Calculations on Sc2NiPd5 (Pbam) with r2SCAN yield a mean net atomic charge of Sc from Bader analysis of 1.64 e, a mean net atomic charge of Ni from Bader analysis of -0.13 e and a mean net atomic charge of Pd from Bader analysis of -0.63 e.
Calculations on Ti₄NbCo₅ (P4/mmm, tetragonal) with r2SCAN yield a mean net atomic charge of Ti from Bader analysis of 1.32 e, a mean net atomic charge of Nb from Bader analysis of 0.78 e and a mean net atomic charge of Co from Bader analysis of -1.22 e.
With r2SCAN, we obtain for barium orthoborate (Pnnm, orthorhombic) a mean net atomic charge of Ba from Bader analysis of 1.61 e, a mean net atomic charge of B from Bader analysis of 2.39 e and a mean net atomic charge of O from Bader analysis of -1.60 e.
Calculations on Ta4InC3 (P63/mmc) with r2SCAN yield a mean net atomic charge of Ta from Bader analysis of 1.61 e, a mean net atomic charge of In from Bader analysis of -0.45 e and a mean net atomic charge of C from Bader analysis of -2.00 e.
With r2SCAN, we obtain for Pd3Bi (P63/mmc) a mean net atomic charge of Pd from Bader analysis of -0.21 e and a mean net atomic charge of Bi from Bader analysis of 0.63 e.
With r2SCAN+rVV10, we obtain for C₁₂H₁₆NiO₂S₈ (P-1, triclinic) a mean net atomic charge of Ni from Bader analysis of 0.57 e, a mean net atomic charge of H from Bader analysis of 0.05 e, a mean net atomic charge of C from Bader analysis of 0.04 e, a mean net atomic charge of O from Bader analysis of -1.13 e and a mean net atomic charge of S from Bader analysis of 0.05 e.
With r2SCAN, we obtain for Y₆CoRh (Pmn2₁, orthorhombic) a mean net atomic charge of Y from Bader analysis of 0.94 e, a mean net atomic charge of Co from Bader analysis of -2.72 e and a mean net atomic charge of Rh from Bader analysis of -2.89 e.
With r2SCAN, we obtain for ZrMn2Ga5 (I4/mmm) a mean net atomic charge of Zr from Bader analysis of 1.27 e, a mean net atomic charge of Mn from Bader analysis of 0.31 e and a mean net atomic charge of Ga from Bader analysis of -0.38 e.
Calculations on KCeIn₂Br₆ (R3, rhombohedral) with r2SCAN+U yield a mean net atomic charge of K from Bader analysis of 0.86 e, a mean net atomic charge of Ce from Bader analysis of 1.99 e, a mean net atomic charge of In from Bader analysis of 0.75 e and a mean net atomic charge of Br from Bader analysis of -0.73 e.
With r2SCAN, we obtain for PrSb₅O₁₂ (R-3m, rhombohedral) a mean net atomic charge of Pr from Bader analysis of 2.32 e, a mean net atomic charge of Sb from Bader analysis of 2.68 e and a mean net atomic charge of O from Bader analysis of -1.31 e.
Calculations on Ti₅Mn₄Sn (P4/mmm, tetragonal) with r2SCAN yield a mean net atomic charge of Ti from Bader analysis of 0.98 e, a mean net atomic charge of Mn from Bader analysis of -0.97 e and a mean net atomic charge of Sn from Bader analysis of -0.99 e.
With r2SCAN+rVV10, we obtain for C₈H₁₄N₂O₉Sr (C2/c, monoclinic) a mean net atomic charge of Sr from Bader analysis of 1.71 e, a mean net atomic charge of C from Bader analysis of 0.99 e, a mean net atomic charge of O from Bader analysis of -1.28 e, a mean net atomic charge of N from Bader analysis of -1.31 e and a mean net atomic charge of H from Bader analysis of 0.32 e.
Calculations on La2Pt4AgGa3 (P-4m2) with r2SCAN yield a mean net atomic charge of La from Bader analysis of 1.67 e, a mean net atomic charge of Pt from Bader analysis of -1.12 e, a mean net atomic charge of Ag from Bader analysis of -0.13 e and a mean net atomic charge of Ga from Bader analysis of 0.42 e.
Calculations on Rb3InV2O8 (P-3m1) with r2SCAN yield a mean net atomic charge of Rb from Bader analysis of 0.87 e, a mean net atomic charge of In from Bader analysis of 2.07 e, a mean net atomic charge of V from Bader analysis of 2.23 e and a mean net atomic charge of O from Bader analysis of -1.14 e.
With r2SCAN, we obtain for Sc₂Zr (C2/c, monoclinic) a mean net atomic charge of Sc from Bader analysis of 0.97 e and a mean net atomic charge of Zr from Bader analysis of -1.93 e.
Calculations on CuMg2WO6 (P1) with r2SCAN+U yield a mean net atomic charge of Cu from Bader analysis of 1.20 e, a mean net atomic charge of Mg from Bader analysis of 1.77 e, a mean net atomic charge of W from Bader analysis of 3.16 e and a mean net atomic charge of O from Bader analysis of -1.32 e.